Li<sub>2</sub>O<sub>6</sub>TeZr (space group R3) by DFT (r2SCAN) => m<sub>e</sub>* (∥ ab) 0.85 m_0, c-axis electron effective mass 0.70 m_0
Ni<sub>2</sub>SnTi<sub>2</sub> (space group P4/mbm) by DFT (r2SCAN) => Ti 3d partial density of states at the Fermi level per eV per Ti atom 0.80, Ni 3d partial density of states at the Fermi level per eV per Ni atom 0.34, Sn 5s partial density of states at the Fermi level per eV per Sn atom 0.016, Sn 5p partial density of states at the Fermi level per eV per Sn atom 0.15
monolayer WSe<sub>2</sub> stacked on monolayer SnSe by HSE06 with r2SCAN's spin-orbit shift => calculated band gap of the bottom layer 1.51 eV, calculated band gap of the top layer 1.72 eV
RbLiCl2 (space group Cmcm) by r2SCAN+rVV10 => Cl rms displacement from equilibrium along a, ⟨u_a²⟩^(1/2), at 298 K 0.150 Å, u<sub>rms</sub>(Cl) along b at 298 K 0.152 Å, Cl c-axis RMS displacement at 298 K 0.185 Å